Simulation summary

compound	symmetry	functional	result
BeH₄KNa	P6₃	r2SCAN	electron effective mass for density of states calculations 3.1 m_0; effective density of states in the conduction band at room temperature 1.3e+20 per cm³; ΔE to next CB 0.35 eV; mh 3.0 m_0; m*_DOS,h 4.3 m_0; valence-band effective DOS at room temperature 2.2e+20 per cm³
HoLiS₂	R3̄m	r2SCAN	electron effective mass for density of states calculations 1.2 m_0; effective density of states in the conduction band at room temperature 3.2e+19 per cm³; ΔE to next CB 2.92 eV; mh 0.96 m_0; m*_DOS,h 2.8 m_0; valence-band effective DOS at room temperature 1.2e+20 per cm³
AuLiO₆Sr₃	R3̄c	r2SCAN	electron effective mass for density of states calculations 7.5 m_0; effective density of states in the conduction band at room temperature 5.2e+20 per cm³; ΔE to next CB 0.00 eV; mh 3.1 m_0; m*_DOS,h 5.9 m_0; valence-band effective DOS at room temperature 3.6e+20 per cm³
CsMnP	P4/nmm	r²SCAN+rVV10	electron effective mass for density of states calculations 0.63 m_0; effective density of states in the conduction band at room temperature 1.3e+19 per cm³; E(next same-spin CB) − E(lowest CB) 0.00 eV; mh 0.90 m_0; m*_DOS,h 2.9 m_0; valence-band effective DOS at room temperature 1.2e+20 per cm³
BiNbO₆Zr	P3̄1c	r2SCAN	electron effective mass for density of states calculations 2.1 m_0; effective density of states in the conduction band at room temperature 7.4e+19 per cm³; ΔE to next CB 0.34 eV; mh 0.60 m_0; m*_DOS,h 0.58 m_0; valence-band effective DOS at room temperature 1.1e+19 per cm³
CsMnTe₂	C2/m	r²SCAN+rVV10	electron effective mass for density of states calculations 4.9 m_0; effective density of states in the conduction band at room temperature 2.7e+20 per cm³; E(next same-spin CB) − E(lowest CB) 1.21 eV; mh 0.72 m_0; m*_DOS,h 0.98 m_0; valence-band effective DOS at room temperature 2.4e+19 per cm³
C₁₁H₁₂ClO₄P	P1̄	r²SCAN+rVV10	electron effective mass for density of states calculations 6.1 m_0; effective density of states in the conduction band at room temperature 3.8e+20 per cm³; ΔE to next CB 0.17 eV; mh 13 m_0; m*_DOS,h 11 m_0; valence-band effective DOS at room temperature 9.6e+20 per cm³
Li2Ti3O7	P21/m	r2SCAN	electron effective mass for density of states calculations 5.2 m_0; effective density of states in the conduction band at room temperature 3e+20 per cm³; ΔE to next CB 0.01 eV; mh 7.3 m_0; m*_DOS,h 11 m_0; valence-band effective DOS at room temperature 9e+20 per cm³
K4AuI3	Cmmm	r²SCAN+rVV10	electron effective mass for density of states calculations 0.75 m_0; effective density of states in the conduction band at room temperature 1.6e+19 per cm³; ΔE to next CB 0.91 eV; mh 3.8 m_0; m*_DOS,h 4.4 m_0; valence-band effective DOS at room temperature 2.3e+20 per cm³
GeO₈Sr₆	Fm3̄m	r2SCAN	electron effective mass for density of states calculations 0.40 m_0; effective density of states in the conduction band at room temperature 6.4e+18 per cm³; ΔE to next CB 2.08 eV; mh 1.5 m_0; m*_DOS,h 7.8 m_0; valence-band effective DOS at room temperature 5.5e+20 per cm³
H₁₀O₈S	P4̄2₁c	r²SCAN+rVV10	electron effective mass for density of states calculations 0.54 m_0; effective density of states in the conduction band at room temperature 9.8e+18 per cm³; ΔE to next CB 2.47 eV; mh 35 m_0; m*_DOS,h 38 m_0; valence-band effective DOS at room temperature 5.8e+21 per cm³
AsCu₂FeO₆	P1	r²SCAN+U	electron effective mass for density of states calculations 14 m_0; effective density of states in the conduction band at room temperature 1.4e+21 per cm³; E(next same-spin CB) − E(lowest CB) 0.16 eV; mh 5.7 m_0; m*_DOS,h 6.5 m_0; valence-band effective DOS at room temperature 4.2e+20 per cm³